[DFT (r2SCAN)] Ti7C6N (space group R-3): cell volume V (hexagonal axes, 42 atoms) = 421.3 Å³
[hybrid DFT (HSE06)] GaTiTaO6 (space group P42nm): unit-cell volume (Z = 2) = 191.5 Å³
[r²SCAN+rVV10] Ti3AlP4 (space group P-3m1): unit cell volume = 1322 Å³, number of formula units Z = 10
[EAM (force field)] Ni5Co6 (space group C2/m): volume of the conventional unit cell = 242.8 Å³, number of atoms in the cell = 22
[r²SCAN+U+rVV10] Fe(CO3)2 (space group P-3): cell volume V (Z = 1) = 92.16 Å³
[DFT (PBEsol)] TiWCSi (space group R3m): unit cell volume (hexagonal axes) = 153.8 Å³, number of atoms in the cell = 12, volume per atom = 12.81 Å³
[PBE+U] Ag2CrGeO5 (space group P4/nmm): volume of the conventional unit cell (18 atoms) = 244.3 Å³
[vdW-DF-cx] K2Sr2Te3 (space group R-3m): volume of the conventional unit cell (hexagonal axes, Z = 3) = 808.9 Å³
[r²SCAN+U] Li2Co2(SO4)3 (space group Fmm2): volume of the conventional unit cell = 824.6 Å³, number of atoms in the cell = 76
[HSE06+D3] C6H16CoN10O8 (space group P-1): unit cell volume (Z = 1) = 350.3 Å³
[r²SCAN+rVV10] AgCuHgSnTe4 (space group I-4): cell volume V = 504.2 Å³, number of atoms in the cell = 16
[DFT (PBEsol)] CdGa2GeN4 (space group I-4): volume of the unit cell = 194.8 Å³, number of formula units Z = 2
[DFT (r2SCAN)] Ge2IrO6 (space group Cmmm): cell volume V = 353.5 Å³, number of formula units Z = 4
[DFT-LDA] CrAg3 (space group Pm-3m): conventional cell volume (Z = 1) = 63.25 Å³
[DFT (r2SCAN)] SiO2 (space group P3121): volume of the unit cell (Z = 3) = 113.5 Å³
[GFN1-xTB (tight binding)] Ga2AlP3 (space group I-4m2): volume of the unit cell (12 atoms) = 265.3 Å³